Crystal, Symmetry, System, Theory, Remark, Result
LaV3O9, C2221, -, r2SCAN, -, largest thickness-shear coupling k² 0.4 %; largest effective e31 of a substrate-clamped film 0.09 C/m2; max. energy harvesting FoM 0.09 GPa
Y4ScAu5, P4/mmm, -, vdW-DF3-opt2, doubtful: it includes the strain energy of another functional's geometry, E_form -0.89 eV/atom
NbRuIrPt, Pmmm, -, r2SCAN, -, K0 307 GPa
wurtzite aluminum nitride, -, N–B complex (N_{i}–B_{Al}), r2SCAN, -, "binding energy Eb ((B_{Al}–N_{i}) (q = +3) from B_{Al} (q = +1) + N_{i} (q = +2), energy cost of separating the pair) 1.56 eV; binding energy Eb ((B_{Al}–N_{i}) (q = +2) from B_{Al} (q = +1) + N_{i} (q = +1), energy cost of separating the pair) 1.69 eV; binding energy Eb ((B_{Al}–N_{i}) (q = +1) from B_{Al} (q = 0) + N_{i} (q = +1), energy cost of separating the pair) 1.16 eV; binding energy Eb ((B_{Al}–N_{i}) (q = 0) from B_{Al} (q = 0) + N_{i} (q = 0), energy cost of separating the pair) 1.74 eV; binding energy Eb ((B_{Al}–N_{i}) (q = -1) from B_{Al} (q = 0) + N_{i} (q = -1), energy cost of separating the pair) 1.70 eV"
SrCuSbOSe2, P21/m, -, r2SCAN, -, average Sr Bader charge 1.58 e; average Cu Bader charge 0.37 e; average Sb Bader charge 1.33 e; average O Bader charge -1.36 e; average Se Bader charge -0.96 e
Ra2SrCl6, Immm, -, r²SCAN+rVV10, -, electron band mass 0.39 mₑ
BAl2N3, Cmc21, -, HISS, -, computed minimum direct band gap 6.910 eV
Ag2CuS2, Immm, -, r2SCAN, -, shortest Cu–S distance 2.28 Å; shortest Ag–S distance 2.50 Å
C9H9NO4, P-1, -, r²SCAN+rVV10, -, convex hull distance ΔE_hull 322 meV/atom; crystal binding energy relative to isolated atoms 4.91 eV/atom; ρ 1.55 g/cc
Mn4BeAlB4, Pmmm, -, r2SCAN, -, E_form -0.36 eV/atom
C18H22Br4Hg2S2, P-1, -, r²SCAN+rVV10, -, electron mass 2° off the a-axis 2.6 mₑ; effective electron mass at 15° to the ab-plane normal 17 mₑ; me* at 5° from the (010) plane normal 26 mₑ
cesium oxalate, P21/c, -, r²SCAN shifted to the HSE06 gap, -, long-wavelength refractive index 1.60; high-frequency dielectric constant 2.55; refractive index at 589 nm 1.61; long-wavelength birefringence 0.022; birefringence at 589 nm 0.024; Vd 55
CuC10N2H8Br4, P-1, -, r²SCAN+rVV10, -, electron mass 9° off the a-axis 14 mₑ; electron effective mass me* at 4° from c 15 mₑ
W2OF8, P1, -, r²SCAN+U+rVV10 and HSE06, -, strongest IR peak position 390 cm⁻¹; integrated molar absorption coefficient of the strongest IR band 472 km/mol; total infrared absorption intensity 3620 km/mol; maximum polar LO phonon wavenumber 925 cm⁻¹
SrMoF6, P312, -, r²SCAN+U, -, ρ 3.66 g/cc
ordered In0.8Ga0.2As0.4Sb0.6, R3m, -, r2SCAN, -, atomic volume 31.2 A^3/atom
Sc5Co2PtIn2, P4/mbm, -, r2SCAN, -, elastic shear modulus 34.8 GPa; modulus of elasticity in tension 92.6 GPa; Poisson's ratio σ 0.33; ρ 6.67 g/cc; bulk modulus 92.1 GPa; elastic anisotropy index Aᵁ 1.3
CsLaCo2Br8, R-3, -, r²SCAN+U+rVV10, -, mean Cs Bader volume 39.8 Å^3; mean La Bader volume 21.9 Å^3; mean Co Bader volume 14.0 Å^3; mean Br Bader volume 38.6 Å^3
NaMgAlCl6, P-31c, -, r²SCAN shifted to the HSE06 gap, -, refractive index at 589 nm (E ⊥ c) 1.72; nc(589 nm) 1.70
barium magnesium fluoride, Cmc21, native Mg interstitial (Mg_{i}), r²SCAN with HSE06 band edges, further charges may be stable, "ZPL energy for hole capture by the +1 charge state 7.95 eV; reorganisation energy λ for hole capture by a centre of charge +1 2.43 eV; mean phonon energy ħω for hole capture at q = +1 37 meV; HR factor S, lower limit (h⁺ capture, charge state +1) 65.2; classical energy barrier for hole capture by multiphonon emission at charge +1 3.14 eV; peak emission energy Eem for hole capture at charge +1 (if radiative) 5.52 eV"
Ba3CoON2, P4/mmm, -, r2SCAN, -, elastic shear modulus 30.9 GPa; modulus of elasticity in tension 80.1 GPa; Poisson's ratio σ 0.30; ρ 5.61 g/cc; bulk modulus 64.8 GPa; elastic anisotropy index Aᵁ 0.27
AgZnF6, R-3, -, r²SCAN shifted to the HSE06 gap, -, computed blueshift of the absorption onset from the bandgap 0.13 eV; threshold energy for direct absorption of 10 per micrometer 1.73 eV; direct optical absorption coefficient α at λ = 589 nm 18 per μm; ideal solar conversion efficiency of a 0.5 micron thick PV cell without phonon-assisted absorption 26.7 %
BaIrGe3 (001) surface, I4mm, -, "learned potential, on a structure that it relaxed and DFT didn't", -, "MLIP adsorption energy of CO at the MLIP-relaxed geometry, without DFT relaxation -2.11 eV"
Cs2K2BeBi2, R-3m, -, r²SCAN+D3(BJ), doubtful, mh* (harmonic average over directions) 1.287 mₑ
AuGaSe2, P42/m, "biaxial ε∥ = +1%, (110) plane", SCAN0, -, computed band gap 4.21 eV
Na3Np2NbN6, P-1, -, r2SCAN, -, computed band gap 0.52 eV
NbTcO4, I41md, -, r2SCAN, -, critical temperature for antiferromagnetic order 395 K; mean-field estimate of the ordering temperature 624 K; Curie–Weiss temperature -714 K; magnon bandwidth 214 meV; spin-wave velocity vsw (maximum) 80 km/s; minimum spin-wave velocity 44 km/s
"silica(001) [I-42d] covered by silver(111), lattice match 3", -, -, r²SCAN+rVV10, this method failed a lab check: work of separation, interfacial work of separation 0.868 J/m²
RuAgZn2, Fm-3m, -, PET-MAD-S 1.6 (machine-learned potential), -, VRH shear modulus G 52.25 GPa; VRH Young's modulus 139.8 GPa; C11 177.7 GPa; C12 126.6 GPa; C44 84.05 GPa; Poisson's ratio (Voigt–Reuss–Hill average) 0.338
CaAgAu4In2, R-3m, -, r2SCAN, -, "ε″ (interband, 3 eV) 7.0; ε″ (interband, 5 eV) 4.9"
HgBeTe2, I-42d, -, phonons at Γ and the response to a field (r²SCAN+rVV10), -, zero-frequency dielectric constant ε(0) given to AMSET 14.6; effective energy of the polar optical phonons 13 meV
MgSb2Se4, C2/m, negative charge carriers (e⁻), r²SCAN + spin-orbit coupling, "The undoped crystal's own electrons and holes change the coefficient by 10 μV/K or more up to 10¹⁸ per cm³ at 900 K, and the second set's often at heavier doping and lower temperature too. Those values hang on the gap, and on giving electrons and holes the same relaxation time. r2SCAN usually makes a gap too narrow. HSE06 gives these bands a gap of 1.21 eV", thermopower at 600 K for a doping level of 1e+18 cm⁻³ -454 μV/K; thermopower at 600 K for a doping level of 1e+19 cm⁻³ -262 μV/K; thermopower at 600 K for a doping level of 1e+20 cm⁻³ -117 μV/K